{"compound": "Al5 Au3 Y2", "space_group": "Cmc2_1", "method": "DFT-r2SCAN", "resistivity at 300 K [μΩ cm]": 31.9}
{"compound": "F5 Ga1 Rb2", "space_group": "P4/mmm", "method": "DFT-r2SCAN", "density [g/cm³]": 3.721, "mean distance to the nearest neighbour [Å]": 2.151, "lattice constant a [Å]": 6.188, "lattice constant c [Å]": 3.912, "mean distance from the Rb site to its 10 nearest neighbours [Å]": 2.980}
{"compound": "Ca3 Hf1 Pd4", "space_group": "P4/mmm", "method": "DFT-r2SCAN", "field gradient Vzz (Hf) [×10²¹ V/m²]": 13.3, "field gradient's asymmetry (Hf)": 0.00, "quadrupole coupling size (Hf) [MHz]": 1084, "highest NQR line (Hf) [MHz]": 232}
{"compound": "Al2 Sc1", "space_group": "P6/mmm", "method": "DFT-r2SCAN", "formation energy [eV/atom]": -0.50, "experiment": "Al2 Sc1 (Fd-3m): formation enthalpy = -141.6 kJ/mol (reaction calorimetry)"}
{"compound": "Cs2 Li2 S4 Si1", "space_group": "P-1", "method": "r²SCAN + SOC", "valence spin splitting [meV]": 0.00, "valence spin splitting coefficient α [eV Å]": 0.00, "conduction spin splitting [meV]": 0.00, "conduction spin splitting coefficient α [eV Å]": 0.00}
{"compound": "Mn1 O10 Si4 Sr1", "space_group": "P4/ncc", "method": "r²SCAN+U", "quadrupole coupling size (Mn) [MHz]": 149, "highest NQR line (Mn) [MHz]": 44.6, "field gradient Vzz (Si) [×10²¹ V/m²]": -3.21, "field gradient's asymmetry (Si)": 0.28}
{"compound": "C5H8AgBrN2", "space_group": "C2/c", "method": "r²SCAN+rVV10", "electron density of states mass [m_e]": 2.2, "effective density of conduction states at 300 K [per cm³]": 8e+19, "distance to the next conduction band [eV]": 1.09, "hole mass [m_e]": 10, "hole density of states mass [m_e]": 9.7, "effective density of valence states at 300 K [per cm³]": 7.5e+20}
{"compound": "O3 Pb1 V1", "space_group": "Pnma", "method": "r²SCAN+U", "magnetic moment [μB/atom]": 0.20}
{"compound": "amorphous Si0.74Ba0.15B0.11O1.79", "method": "r²SCAN+rVV10", "remark": "a learned potential made the glass; this method failed its lab check; its conductivities tend to be low", "Allen-Feldman thermal conductivity (600 K) [W/(m K)]": 0.885}
{"compound": "Mg2 Ni1 Pd1", "space_group": "P4/mmm", "method": "DFT-r2SCAN", "lowest optical phonon at the zone centre (negative if imaginary) [cm⁻¹]": 114.1}
{"compound": "Pb4Bi2O", "space_group": "I4/mmm", "method": "DFT-PBEsol", "density of states within about 0.2 eV of the Fermi level [states/eV per atom]": 0.244, "shear modulus (Hill average) [GPa]": 13.53, "Young's modulus (Hill average) [GPa]": 37.34, "elastic constant C11 [GPa]": 91.77, "elastic constant C12 [GPa]": 31.58, "elastic constant C13 [GPa]": 29.80}
{"compound": "Br6 Na2 Sn1 Sr1", "space_group": "R3", "method": "DFT-PBEsol", "bulk modulus [GPa]": 20}
{"compound": "F1 Tl1", "space_group": "Pbcm", "system": "n-type carriers", "method": "r²SCAN + SOC", "Seebeck coefficient at 300 K (doping 1e+18 per cm³) [μV/K]": -496, "Seebeck coefficient at 300 K (doping 1e+19 per cm³) [μV/K]": -300, "Seebeck coefficient at 300 K (doping 1e+20 per cm³) [μV/K]": -127, "Seebeck coefficient at 300 K (doping 1e+21 per cm³) [μV/K]": -30}
{"compound": "ordered Hg0.25Mg0.75S", "space_group": "P-4m2", "method": "PET-OMAD-S (machine-learned potential)", "lowest optical phonon at the zone centre (negative if imaginary) [cm⁻¹]": 36.34, "mean lattice thermal conductivity at 300 K [W/(m K)]": 3.371, "lattice thermal conductivity across the c axis at 300 K [W/(m K)]": 4.469, "lattice thermal conductivity along the c axis at 300 K [W/(m K)]": 1.176, "mean lattice thermal conductivity at 300 K with a single isotope of each element [W/(m K)]": 3.444}
{"compound": "tetragonal LaCuOS (102)/tetragonal CuInS2 (110)", "method": "r²SCAN+rVV10", "work of separation [J/m²]": 0.909, "shortest distance across [Å]": 2.08, "interface dipole [eV]": -1.04}
{"compound": "Ag1 Au1 Zn6", "space_group": "P-6m2", "method": "DFT-r2SCAN", "plasma frequency [eV]": 8.42, "rms Fermi velocity [×10⁵ m/s]": 13.9, "resistivity times mean free path [×10⁻¹⁶ Ω m²]": 9.82, "lowest plasma frequency [eV]": 8.34, "highest plasma frequency [eV]": 8.59, "resistivity times mean free path along best axis [×10⁻¹⁶ Ω m²]": 9.35}
{"compound": "Fe6PdNi5", "space_group": "Cmmm", "system": "(010) surface, 5.3 Å film", "method": "HSE12s", "work function [eV]": 4.25}
{"compound": "B6 Mn1 O18 Sr6 Y1", "space_group": "P-1", "method": "r²SCAN+U", "elastic constant (C44) [GPa]": 55.4, "elastic constant (C55) [GPa]": 45.1, "elastic constant (C66) [GPa]": 54.1, "elastic constant (C14) [GPa]": 6.2, "elastic constant (C15) [GPa]": 3.8, "elastic constant (C16) [GPa]": 11.7}
{"compound": "As2 Ca3 P1", "space_group": "P-62m", "method": "HSE06 + SOC", "undoped conductivity over relaxation time (300 K) [×10¹⁸ per Ω m s]": 0.0017, "undoped conductivity over relaxation time (600 K) [×10¹⁸ per Ω m s]": 0.18, "undoped conductivity over relaxation time (900 K) [×10¹⁸ per Ω m s]": 1.2}
{"compound": "Pm-3m PrCd(110) on Fm-3m Mg2Ge(110)", "method": "r²SCAN+rVV10", "shortest distance across [Å]": 2.79, "interface dipole [eV]": -0.33}
{"compound": "Ba4 O6 Zr1", "space_group": "R-3c", "system": "at 300 kelvin", "method": "DFT-r2SCAN", "median free path (heat carriers) [nm]": 13, "median speed (heat carriers) [km/s]": 2.2, "median lifetime (heat carriers) [ps]": 6.3}
{"compound": "Al–GaAs (110) interface", "method": "DFT-r2SCAN", "interface energy [J/m²]": 0.57}
{"compound": "ordered Fe7Al0.5Ga0.5", "space_group": "Cmmm", "method": "GAM", "remark": "doubtful: it includes the strain energy of another functional's geometry", "formation energy [eV/atom]": -0.01}
{"compound": "ZnSc4N2S", "space_group": "P-6m2", "method": "DFT-HSE06", "theoretical band gap [eV]": 0.00}